DFT results

## Ba$_{3}$Ca$_{4}$Au$_{4}$ (Immm)
r2SCAN results
Ba 5d projected DOS at the Fermi level (states/eV per Ba atom): 1.21
Ca 3d projected DOS at the Fermi level (states/eV per Ca atom): 0.48
Au 5d projected DOS at the Fermi level (states/eV per Au atom): 0.041

## Ca3Mg2Cu4 (C2/m)
r2SCAN results
Ca 3d projected DOS at the Fermi level (states/eV per Ca atom): 0.50
Cu 3d projected DOS at the Fermi level (states/eV per Cu atom): 0.057

## VCrRh$_{6}$ (P$\bar{6}$m2)
r2SCAN results
V 3d projected DOS at the Fermi level (states/eV per V atom): 0.54
Cr 3d projected DOS at the Fermi level (states/eV per Cr atom): 1.02
Rh 4d projected DOS at the Fermi level (states/eV per Rh atom): 0.71

## ZrMoCr$_{4}$ (F$\bar{4}$3m)
r2SCAN results
Zr 4d projected DOS at the Fermi level (states/eV per Zr atom): 0.54
Mo 4d projected DOS at the Fermi level (states/eV per Mo atom): 0.81
Cr 3d projected DOS at the Fermi level (states/eV per Cr atom): 0.86